Compound, Symmetry, Method, E above hull [meV per atom], E_coh per atom [eV atom⁻¹], Crystal density [g/cm^3]
Cl6LiRb2Y, "Fm-3m, No. 225", r2SCAN+rVV10, 2, 4.03, 2.96